Computed values

crystal; space group; method; result
monoclinic Pt3Ti2; #12; EAM (force field); "unit cell volume 157.9 Å³; number of formula units Z 2"
tetragonal Al4YZr2; #139; DFT (PBEsol); unit cell volume (Z = 2) 280.9 Å³
orthorhombic BiCu5Y12; #71; DFT (r2SCAN); "unit cell volume (Z = 2) 946.1 Å³; volume per atom 26.28 Å³"
tetragonal Ba2O6SbTa; #123; DFT (PBE); "unit cell volume (Z = 1) 154.9 Å³; volume per atom 15.49 Å³"
cubic AlIn3N4; #215; r²SCAN+D3(BJ); unit cell volume (8 atoms) 112.1 Å³
rhombohedral CoAl (cobalt aluminide); #166; TM; unit cell volume (hexagonal axes, Z = 3) 67.19 Å³
tetragonal CaLi; #123; DFT (PBEsol); "unit cell volume (Z = 1) 61.20 Å³; volume per atom 30.60 Å³"
Mn2CoAl; P4mm; DFT (r2SCAN); unit cell volume (Z = 1) 51.60 Å³
monoclinic Ca4NiRu3Zn2; #8; PET-OMat-S (machine-learned potential); unit cell volume (Z = 2) 411.1 Å³
monoclinic GeHfO8Si2; #10; MACE-MPA-0+D3(BJ) (machine-learned potential); "unit cell volume 112.1 Å³; number of atoms in the cell 12"
Sc2AlB3N6; P-6; PET-OMAD-S+D3(BJ) (machine-learned potential); unit cell volume (Z = 1) 138.1 Å³
rhombohedral Cl6MnSi; #146; DFT (LDA); "unit cell volume (hexagonal axes, Z = 3) 502.0 Å³; volume per atom 20.92 Å³"
tetragonal Ge2Ru2Th; #139; DFT (r2SCAN); unit cell volume (10 atoms) 182.3 Å³
tetragonal AgGaMg2S4; #121; DFT (LDA); unit cell volume (16 atoms) 338.7 Å³
trigonal AgGaZn; #156; DFT (r2SCAN); "unit cell volume 48.76 Å³; number of formula units Z 1; volume per atom 16.25 Å³"
Fe3CuPtNi7; Pmmm; DFT (r2SCAN); "unit cell volume 137.0 Å³; number of formula units Z 1"